Simulation summary

| crystal | symmetry | method | remark | result |
|---|---|---|---|---|
| CuAu3Ga2Al2Te8 | P-4 | hybrid DFT (HSE06) | - | unit cell volume 470.7 Å³; number of formula units Z 1; volume per atom 29.42 Å³ |
| SnPtSe4 | Imma | DFT (r2SCAN) | - | unit cell volume 613.7 Å³; number of atoms in the cell 24; volume per atom 25.57 Å³ |
| CeCo2Ni3 | Cmmm | DFT (r2SCAN) | - | volume of the unit cell 162.4 Å³; number of atoms in the cell 12 |
| LaI | P63/mmc | DFT (r2SCAN) | - | cell volume V 134.2 Å³; number of atoms in the cell 4 |
| Cu2Hg2S3 | C2 | DFT (r2SCAN) | - | unit cell volume 613.5 Å³; number of atoms in the cell 28 |
| In | Pm-3m | DFT (PBEsol) | - | unit cell volume 27.02 Å³; number of atoms in the cell 1; volume per atom 27.02 Å³ |
| body-centered cubic Nb | - | PET-OMAD-S (machine-learned potential) | - | volume of the conventional unit cell 35.08 Å³; number of atoms in the cell 2 |
| KLi6AsO6 | R-3m | AM05 | - | unit cell volume (hexagonal axes) 400.3 Å³; number of atoms in the cell 42 |
| Cu3Ir4Pb2 | P-3m1 | hybrid DFT (HSE06) | - | conventional cell volume 138.1 Å³; number of atoms in the cell 9 |
| Pb3HgTe4 | R-3m | PET-OMat-S (machine-learned potential) | - | unit-cell volume (hexagonal axes, 24 atoms) 811.9 Å³ |
| B2 MnZn | - | DFT (r2SCAN) | - | volume of the conventional unit cell 28.26 Å³; number of atoms in the cell 2 |
| LaIr2GeSi | I4mm | DFT (r2SCAN) | - | unit cell volume 181.7 Å³; number of formula units Z 2 |
| YFeB2 | Pnma | DFT (r2SCAN) | - | unit-cell volume (Z = 4) 189.3 Å³ |
| BaLaV2O5 | P4/mmm | DFT (PBEsol) | doubtful | unit cell volume (9 atoms) 112.9 Å³ |
| Ni7Pd3 | C2/m | DFT (r2SCAN) | - | unit cell volume (Z = 2) 240.0 Å³ |
| Li2NiAlO4 | C2/m | DFT (PBEsol) | - | unit-cell volume (16 atoms) 130.5 Å³ |
| HfTi3Cr2Ir2 | I4mm | DFT (PBEsol) | - | conventional cell volume 232.4 Å³; number of atoms in the cell 16 |
| Na2BaBi3TcO13 | P-3 | vdW-DF-cx | - | unit cell volume (40 atoms) 626.4 Å³ |
| GeSnO2 | P4mm | optB88-vdW | - | volume of the unit cell 69.55 Å³; number of formula units Z 1; volume per atom 17.39 Å³ |
| Mo3S3SeTe2 | Cm | r²SCAN+D3(BJ) | - | unit cell volume 376.7 Å³; number of atoms in the cell 18 |
| rock-salt HgPo | - | DFT (r2SCAN) | - | cell volume V 244.4 Å³; number of atoms in the cell 8 |
| K2NaP | F-43m | DFT (LDA) | - | unit cell volume 398.0 Å³; number of atoms in the cell 16 |
| YB6 | Pm-3m | HSE06+D3 | - | volume of the unit cell 66.29 Å³; number of formula units Z 1 |
| SrO | P63/mmc | r²SCAN+rVV10 | - | unit-cell volume 202.9 Å³; number of formula units Z 6 |
| AlGaO3 | R3c | DFT (PBE) | - | volume of the conventional unit cell (hexagonal axes, Z = 6) 282.6 Å³ |
| BaHfBi2 | R-3m | DFT (r2SCAN) | - | volume of the conventional unit cell (hexagonal axes, Z = 3) 411.1 Å³ |
| K3LiAs2O7 | C2221 | DFT (r2SCAN) | - | unit cell volume (52 atoms) 815.4 Å³ |
| CsRbI2 | P4/mmm | PET-OMAD-S (machine-learned potential) | - | unit cell volume 209.4 Å³; number of formula units Z 1 |
| PtPdSi2 | Pmc21 | DFT (PBEsol) | - | unit cell volume 117.7 Å³; number of atoms in the cell 8 |
| Te | P41 | r²SCAN+D3(BJ) | - | cell volume 139.7 Å³; number of atoms in the cell 4 |
| Hf2C | R-3m | r²SCAN+D3(BJ)+SOC | - | unit cell volume (hexagonal axes, Z = 3) 144.8 Å³ |
| Co2Si2O7 | C2/c | PBE+U | - | unit cell volume 512.6 Å³; number of formula units Z 4; volume per atom 11.65 Å³ |